According to r2SCAN with HSE06 band edges, the Li_Mg defect in SnMgAg2S4 (I-4) has a number of unpaired electrons in the 0 charge state of 1 and a number of unpaired electrons in the -1 charge state of 0.00.
At the Boltzmann equation in the hybrid HSE06 level, GaCrF6 (R-3) (temperature: 300) shows an average phonon linewidth as a percentage of frequency at room temperature from a BTE calculation at the HSE06 level of 1.91 % and an off-diagonal share of the lattice thermal conductivity at room temperature in an HSE06 BTE calculation of 4.46 %.
At the r2SCAN level, Zn3AgCa3 (C2/m) shows an absorptive part of the interband relative permittivity at 0.5 eV of 93, an absorptive part of the interband relative permittivity at 0.75 eV of 52, an absorptive part of the interband relative permittivity at 1 eV of 30, an absorptive part of the interband relative permittivity at 1.25 eV of 23, an absorptive part of the interband relative permittivity at 1.5 eV of 16 and an absorptive part of the interband relative permittivity at 2 eV of 8.7.
According to r2SCAN, Hg3NaF8 (Pm-3m) has a shortest Hg–F distance of 2.36 Å and a shortest Na–F distance of 2.39 Å.
At the PBEsol+DMFT level, BaMo2O4 (I41/amd) (on the lattice of CaMo2O4) shows a max. long-lived d moment (PM state) of 1.309 μ_B and a maximum instantaneous local moment of a d shell of 1.971 μ_B.
At the r2SCAN+rVV10 level, SnGe3Se4 (Pmn21) shows a calculated min. direct gap of 0.38 eV and a calculated Eg (with SOC) of 0.36 eV.
According to r2SCAN, NiPd4Cu (P4/mmm) has a cell volume per atom of 13.7 Å³/atom.
At the WC level, SnPb4BaS6 (C2/m) shows an E_f of -0.91 eV atom⁻¹.
According to r2SCAN, AuCu2PS4 (I-42m) has a frequency ω of the strongest infrared-active mode of 451 cm^-1, an integrated molar absorption coefficient of the strongest IR band of 1404 km/mol, a sum of infrared (IR) band intensities of 2220 km/mol and a maximum polar-mode LO frequency ωLO of 485 cm^-1.
At the GLLB-SC level, Hg2Mg2SSe3 (P3m1) shows a direction-averaged hole mass mh (harmonic mean) of 0.249 mₑ.
At the LDA level, TaZrBa2O6 (Fm-3m) shows a longitudinal wave velocity of the polycrystalline aggregate of 6.430 km s⁻¹, a transverse elastic wave velocity in the polycrystal of 3.556 km s⁻¹ and a θD from the mean sound velocity of 492.9 K.
At the PBEsol level, ordered CdS0.6Se0.4 (I-4m2) (-2% uniaxial strain along [001]) shows a wavenumber of the lowest-lying optical phonon at the Brillouin zone centre (negative if imaginary) of 35.69 cm^-1.
According to HSE06, Cu2EuBaSe2F2 (P4mm) (-2% biaxial strain in the (001) plane) has a calculated electronic band gap of 1.97 eV.
At the r2SCAN+rVV10 level, C12H25NO13 (P1) shows a shortest H–O distance of 0.97 Å, a shortest H–N distance of 1.02 Å, a shortest C–H distance of 1.09 Å and a shortest C–O distance of 1.24 Å.
At the r2SCAN level, CuZr4Si (P4/mcc) shows a Zr local moment of 0.07 μ_B and a Cu local moment of 0.04 μ_B.
At the r2SCAN level, NiSiTe (Pca21) (at 300 K) shows an ω at 50% κph accumulation (100 nm grains) of 74 cm^-1 and an ω at 90% κph accumulation (100 nm grains) of 150 cm^-1.